{"compound": "tetragonal V4CrRu", "space_group": "#123", "method": "MACE-MPA-0 (machine-learned potential)", "unit-cell volume (6 atoms) [Å³]": 78.57, "volume per atom [Å³]": 13.10}
{"compound": "orthorhombic GaAlNP", "space_group": "#26", "method": "r2SCAN+D3(BJ)-ATM", "unit cell volume [Å³]": 119.7, "number of atoms in the cell": 8}
{"compound": "orthorhombic AgCd2GaO4", "space_group": "#31", "method": "DFT-PBEsol", "volume of the unit cell (Z = 2) [Å³]": 235.6}
{"compound": "rhombohedral BiTlF6", "space_group": "#148", "method": "SevenNet-l3i5 (machine-learned potential)", "cell volume V (hexagonal axes) [Å³]": 469.0, "number of atoms in the cell": 24, "volume per atom [Å³]": 19.54}